Computed values

| crystal | symmetry | system | method | surface energy [J/m²] |
|---|---|---|---|---|
| calcite-type gallium borate (11-26) surface | - | - | r²SCAN | 1.19 |
| Zn₅Sc₃ (114) surface | No. 139 | Sc₂Zn₃-terminated, with ScZn₂ beneath | r²SCAN | 1.43 |
| InZnZr₂ (110) surface | No. 47 | 7.4 Å film | GGA-PBEsol | 1.61 |
| BaSbF₅ (010) surface | No. 57 | terminated by 2 F, with Sb beneath | r²SCAN | 0.26 |
| PdIrO4 | P2/m | (10-1) surface | r²SCAN | 0.95 |
| silver hexafluoroarsenate (210) surface | No. 225 | - | r²SCAN | 0.16 |
| Cu₂SiTe₂Se (101) surface | No. 9 | - | r2SCAN+rVV10 | 0.49 |
| G-type lanthanum disilicate (10-2) surface | - | La-terminated, with 2 O beneath | r²SCAN | 0.82 |